AgCuAl2Te4 (I-42m, no. 121), electrons by r2SCAN + spin-orbit coupling (remark: The undoped crystal's own electrons and holes change the coefficient by 10 μV/K or more up to 10¹⁸ per cm³ at 900 K, and the second set's often at heavier doping and lower temperature too. Those values hang on the gap, and on giving electrons and holes the same relaxation time. r2SCAN usually makes a gap too narrow. HSE06 gives these bands a gap of 1.30 eV) → highest power factor normalised by the relaxation time at room temperature 8.8 ×10¹⁰ W/(m K² s), highest power factor normalised by the relaxation time at 600 K 30 ×10¹⁰ W/(m K² s), highest power factor normalised by the relaxation time at 900 K 56 ×10¹⁰ W/(m K² s)
BaNi2P2 (Fddd, no. 70) by r2SCAN meta-GGA → average net Bader charge per Ba atom 1.29 e, average net Bader charge per Ni atom 0.05 e, average net Bader charge per P atom -0.69 e
Hf3TiN (Pm-3m, no. 221) by WC → DOS within ~0.4 eV of E_F 0.922 states/eV per atom
SrF3 (P2_1/m, no. 11) by r2SCAN meta-GGA → rigidity modulus 21.4 GPa, Young's modulus (Y) 57.9 GPa, Poisson's ratio ν 0.36, ρ 4.30 g/cm^3, bulk modulus −V(∂P/∂V) 64.6 GPa, universal elastic anisotropy (A_U) 3.3
CaAuInGa (C2/m) by r2SCAN meta-GGA → ΔH_f -0.64 eV atom⁻¹
LaRhBi2 (P4/nmm) by r2SCAN+rVV10 → J_s 0.047 T, spin polarization at the Fermi level 7 %
In3Al3Sb2As4 (P3m1) by r2SCAN meta-GGA → mean atomic volume 27.8 Å^3/atom
LuOCl (R-3m) by HSE06 hybrid DFT → calculated E_g (monolayer) 6.20 eV
ScCoSi2 (Pnma) by r2SCAN meta-GGA → bare Drude plasma energy 2.30 eV, lowest principal unscreened plasma frequency 1.18 eV, energy of the lowest-lying plasmon 18.69 eV, α_s (opaque sample) 48 %, T_vis of a 10 nm film 17 %, spectral width of the indefinite-permittivity range 0.00 eV
RbCrF6 (R-3), -2.4% biaxial strain in the (0001) plane by HSEsol → frequency of the lowest Γ-point optical mode (negative values denote imaginary frequencies) -187.1 cm-1
Mo2SnSi (R3m) by r2SCAN meta-GGA → ΔH_f 0.28 eV atom⁻¹
TlAsF6 (R-3), electrons by r2SCAN + spin-orbit coupling → Seebeck coefficient (1e+18 cm⁻³ doping, 300 K) -579 μV/K, Seebeck coefficient (1e+19 cm⁻³ doping, 300 K) -382 μV/K, Seebeck coefficient (1e+20 cm⁻³ doping, 300 K) -194 μV/K, Seebeck coefficient (1e+21 cm⁻³ doping, 300 K) -61 μV/K